Simulation summary

1. Au₄Zn₃Ga (I4/mmm): r2SCAN bare plasma frequency ωpl 8.08 eV, square root of the mean-square Fermi velocity 13.4 ×10⁵ m/s, interconnect figure of merit ρλ 10.4 ×10⁻¹⁶ Ω m², ωp,min 7.02 eV, ħω_p (max) 8.56 eV, resistivity–mean free path product along the best axis 9.57 ×10⁻¹⁶ Ω m²
2. Bi₂WO₆ (Aea2), inner-shell 1s electrons of O atoms, reference: IrO2, in space group 136: r2SCAN EB measured from E_VBM 528.14 eV, BE shift -1.86 eV, initial-state core-level shift -2.83 eV, screening contribution to the core-level shift 0.97 eV
3. HfTaMoO6 (P-31c): r2SCAN+U zz component of the Hf electric-field-gradient tensor in its principal axis system 18.5 ×10²¹ V/m², Hf quadrupolar asymmetry parameter ηQ 0.00, Hf NQCC (absolute value) 1505 MHz, max. NQR freq. (Hf) 322 MHz, zz component of the Ta electric-field-gradient tensor in its principal axis system 14.3 ×10²¹ V/m², Ta quadrupolar asymmetry parameter ηQ 0.00
4. Ga₄GeO₄ (Cmc2₁): r2SCAN E_f -1.49 eV atom⁻¹
5. Ruddlesden–Popper La₂Ag₂Ti₃O₁₀: r2SCAN 3d orbital population per Ti atom (occupied states) 2.0, Ti 3d-band center vs. VBM (occupied states) -3.53 eV, 2p orbital population per O atom (occupied states) 4.9, O 2p-band center vs. VBM (occupied states) -2.57 eV
6. Ba₇Sr₂ (P3̄1m): r2SCAN 5p orbital population per Ba atom (occupied states) 6.0, mean energy of the filled barium 5p states measured from the Fermi level -14.69 eV
7. SrGaSiH (P3m1): PBE0 calculated lowest direct bandgap 2.418 eV
8. La₃Rh₄Ga₄ (C2/m): r2SCAN PDOS(EF) of lanthanum 5d orbitals per eV per atom of La 0.69, PDOS(EF) of lanthanum 4f orbitals per eV per atom of La 0.094, PDOS(EF) of rhodium 4d orbitals per eV per atom of Rh 0.41, PDOS(EF) of gallium 4s orbitals per eV per atom of Ga 0.046, PDOS(EF) of gallium 4p orbitals per eV per atom of Ga 0.61